{"formula": "C18H13Br3N2O", "sg": "P-1", "xc": "r²SCAN+rVV10", "formation enthalpy [eV/atom]": 0.0}
{"formula": "Cu2SnSiH12", "sg": "P-1", "xc": "r²SCAN", "formation enthalpy [eV/atom]": 0.3}
{"formula": "BaSrScAsO6", "sg": "F-43m", "xc": "HSE", "formation enthalpy [eV/atom]": -2.7}
{"formula": "LiThAsO", "sg": "P4/nmm", "xc": "r²SCAN", "formation enthalpy [eV/atom]": -2.4}
{"formula": "LaInSi2", "sg": "P-3m1", "xc": "PET-MAD-S 1.6 (machine-learned potential)", "formation enthalpy [eV/atom]": -0.5}
{"formula": "Mg3W5Ag2", "sg": "P4/nmm", "xc": "r²SCAN", "formation enthalpy [eV/atom]": -0.1}
{"formula": "Ru4RhPt", "sg": "C2/m", "xc": "r²SCAN", "formation enthalpy [eV/atom]": 0.0}
{"formula": "Sc2Rh2Zn", "sg": "Immm", "xc": "r²SCAN", "formation enthalpy [eV/atom]": -0.8}
{"formula": "Pd3BiAs", "sg": "Immm", "xc": "r²SCAN", "formation enthalpy [eV/atom]": -0.3}
{"formula": "Sc2Ag", "sg": "Cmcm", "xc": "r²SCAN", "formation enthalpy [eV/atom]": -0.2}
{"formula": "SnPb6Si", "sg": "Amm2", "xc": "DFT-LDA", "remark": "doubtful: it includes the strain energy of another functional's geometry", "formation enthalpy [eV/atom]": 0.1}
{"formula": "SrHfCu4Al2", "sg": "P-6m2", "xc": "GGA-PBEsol", "formation enthalpy [eV/atom]": -0.2}
{"formula": "Ga4Al3NP6", "sg": "R3m", "xc": "r²SCAN", "formation enthalpy [eV/atom]": -0.6}
{"formula": "YNi2Ga2", "sg": "P4/nmm", "xc": "r²SCAN", "formation enthalpy [eV/atom]": -0.6}
{"formula": "Sc2Pd2Sn", "sg": "P4/mbm", "xc": "r²SCAN", "formation enthalpy [eV/atom]": -0.9}
{"formula": "Ba2FeS3", "sg": "Pnma", "xc": "r²SCAN+rVV10", "formation enthalpy [eV/atom]": -1.8}
{"formula": "Na2Li5Sn4", "sg": "R-3m", "xc": "r²SCAN", "formation enthalpy [eV/atom]": -0.3}
{"formula": "LaLuCu2O4", "sg": "P-3m1", "xc": "GGA-PBEsol", "formation enthalpy [eV/atom]": -2.3}
{"formula": "MgCo3Zn2", "sg": "P6/mmm", "xc": "r²SCAN", "formation enthalpy [eV/atom]": 0.1}
{"formula": "Cd7S6Te", "sg": "R-3m", "xc": "r²SCAN", "formation enthalpy [eV/atom]": -0.6}
{"formula": "La12Mn5C15", "sg": "P-62m", "xc": "r²SCAN", "formation enthalpy [eV/atom]": -0.3}
{"formula": "Hf3TiPoTe", "sg": "P4mm", "xc": "r²SCAN+D4", "formation enthalpy [eV/atom]": -0.5}
{"formula": "Y3InS6", "sg": "R3", "xc": "HSE", "formation enthalpy [eV/atom]": -1.9}
{"formula": "PuCl2F", "sg": "R3m", "xc": "r²SCAN+rVV10", "formation enthalpy [eV/atom]": -3.0}